Calculated properties

Task: estimate the DFT-r2SCAN result for Fe2Rh5Ru (Pbam).
Answer: E_form -0.05 eV/atom

Task: estimate the DFT-r2SCAN result for CaEuRh2Sn4 (Amm2).
Answer: E_form -0.71 eV/atom

Q: What does DFT-r2SCAN give for Mg4HfPd15 (P4/mmm)?
A: The E_form is -0.55 eV/atom.

Q: What does MACE-MPA-0 (machine-learned potential) give for PdPt5 (Cmmm)?
A: The E_form is -0.02 eV/atom.